Calculated properties

Within the study of a defect in HSE06 (with r2SCAN+rVV10's lattice and size correction), Bi on Be's site in ZnBeTe2 in P-4m2 is found to have a donor level below the CBM (HSE06) of 1.02 eV, a HSE06 defect acceptor level above the VBM of 1.80 eV and a min(ET − EV, EC − ET) for the deepest defect level in HSE06 of 1.02 eV.
The point defect K_Ba in Ba2Ta2O7 in Cmcm was studied in the study of a defect in HSE06 (with r2SCAN's lattice and size correction), where its donor level below the CBM (HSE06) equals 3.26 eV, its HSE06 defect acceptor level above the VBM equals 1.22 eV and its min(ET − EV, EC − ET) for the deepest defect level in HSE06 equals 1.22 eV.